Calculated properties

At the r²SCAN level, Cs$_{2}$K$_{2}$NiO$_{4}$ [Cm, monoclinic] (remark: another spin order may be lower) shows a net magnetisation of 2.00 μB per formula unit.
At the r²SCAN level, Ca$_{2}$InNb$_{3}$O$_{10}$ [P2$_{1}$, monoclinic] shows a magnetic moment of 0.00 μB per formula unit.
According to r²SCAN, BHf$_{3}$ [P6$_{3}$/mcm, hexagonal] has a total spin moment per formula unit of 0.00 μB.
At the GGA-PBE level, TiFe3B4 [Cmcm] (remark: another spin order may be lower) shows a magnetic moment of 1.17 μB per formula unit.
According to HSE, La7Ta3W4O30 [P-1] has a total spin moment of 0.00 μB per formula unit.
According to r²SCAN, NbSiTi [Pnma, orthorhombic] has a net magnetic moment of 0.00 μB/formula unit.
At the GGA-PBEsol level, Mn4SnC2As [P-6m2] (remark: not the ground state) shows a net moment of 6.66 μB/formula unit.
According to r²SCAN, LuThFe4P4 [P4/mmm] has a total spin moment of 0.00 μB/formula unit.
At the r2SCAN+rVV10 level, CaTl3O [P4/mmm] shows a net magnetic moment of 0.00 μB/formula unit.
According to r²SCAN, InN$_{3}$W [Cmme, orthorhombic] has a net magnetic moment of 0.00 μB/formula unit.
At the optB88-vdW level, Ni$_{8}$Si [I4/mmm, tetragonal] shows a net moment per formula unit of 2.27 μB.
At the r2SCAN+rVV10 level, Cs$_{2}$PaSnTe$_{4}$ [P2/m, monoclinic] shows a magnetic moment per formula unit of 1.00 μB.
According to WC+U, CoNaO$_{2}$ [Pmmn, orthorhombic] (remark: another spin order may be lower) has a net magnetic moment of 3.46 μB/formula unit.
At the r2SCAN+rVV10 level, K$_{2}$Mg$_{3}$P$_{4}$Si [C222, orthorhombic] shows a net moment of 0.00 μB/formula unit.
According to r²SCAN, IRh$_{2}$Sn$_{2}$ [I4/mmm, tetragonal] has a total spin moment per formula unit of 0.00 μB.
According to r²SCAN, CaLaNaO$_{6}$Ru [Pc, monoclinic] has a net magnetisation of 2.0 μB per formula unit.
At the r2SCAN+rVV10 level, AgGaO$_{2}$Sn [P1, triclinic] shows a total magnetic moment per formula unit of 0.00 μ_B.
According to GGA-PBE, P$_{8}$Ru$_{6}$V$_{7}$ [P6/m, hexagonal] (remark: another spin order may be lower) has a total spin moment of 1.13 μB per formula unit.
At the r²SCAN level, CuNiRhZn [F-43m, cubic] shows a magnetic moment of 0.62 μB per formula unit.
According to HSE, NaO$_{6}$SiSrTa [F-43m, cubic] has a total magnetic moment per formula unit of 0.00 μ_B.
According to GGA-PBE, AlCZr$_{2}$ MAX phase has a magnetic moment per formula unit of 0.00 μB.
At the GGA-PBEsol level, VMnFeGa [F-43m] shows a net magnetisation of 0.92 μB per formula unit.
According to r2SCAN+rVV10, BaP$_{2}$Sc$_{2}$ [P-3m1, trigonal] has a magnetic moment of 0.00 μB/formula unit.
At the r²SCAN level, Al$_{17}$K$_{15}$Se$_{32}$ [P1, triclinic] shows a magnetic moment of 0.00 μB per formula unit.
At the r²SCAN level, zincblende NV [F-43m, cubic] (remark: not the ground state) shows a magnetic moment of 1.24 μB/formula unit.
At the vdW-DF-cx level, NbSbSi [P4/nmm, tetragonal] shows a magnetic moment of 0.00 μB/formula unit.
According to r²SCAN, AlBBeN$_{6}$Si$_{2}$Zn [P1, triclinic] has a total magnetic moment of 0.00 μB/formula unit.
At the r2SCAN+D4 level, rocksalt GeS shows a total magnetic moment of 0.00 μB/formula unit.
At the MGGAC level, Ir$_{5}$Mn$_{2}$RuV$_{4}$ [I4/mmm, tetragonal] (remark: another spin order may be lower) shows a total magnetic moment of 14.17 μB per formula unit.
At the r2SCAN+rVV10 level, Ca3MnO4 [Cmc21] shows a magnetic moment per formula unit of 0.00 μB.
At the r²SCAN level, KNaBa$_{4}$C$_{12}$H$_{7}$ [P3m1, trigonal] shows a total magnetic moment per formula unit of 0.00 μB.
At the r2SCAN+rVV10 level, Ag$_{2}$MgSbSe$_{4}$ [I-4, tetragonal] shows a magnetic moment of 0.6 μB/formula unit.